Ga2Au6Ag (Amm2, #38) | r²SCAN | states at Fermi level with spin-orbit coupling: 0.28 per eV per atom
MgCa8Sr4 (C2/m, #12) | r²SCAN | bulk modulus: 16 GPa